## TaSn2PtS8 (P2/m)
r²SCAN+rVV10 results
shortest Sn–neighbor distance in the first coordination shell: 2.545 angstrom
d_max from Sn to its first coordination shell: 2.555 angstrom